At the r2SCAN+rVV10 level, Cl6K2Ta (Fm-3m) shows an E_coh with spin-orbit coupling of 3.89 eV/atom.
At the DFT-r2SCAN level, HfN2OTi (I4mm) shows an E_coh with spin-orbit coupling of 6.89 eV/atom.
At the DFT-r2SCAN level, FeWN2 (P63/mmc) shows an E_coh with spin-orbit coupling of 5.83 eV/atom.